Calculated properties

Q: What does r2SCAN give for LaCu2Zn (#166)?
A: The colour CIELAB (L*) is 80, the colour CIELAB (a*) is 3, the colour CIELAB (b*) is 6 and the colour CIELAB (C*) is 6.

Task: estimate the r2SCAN+rVV10 result for Rb2LaScS4 (#10).
Answer: formation energy -2.1 eV per atom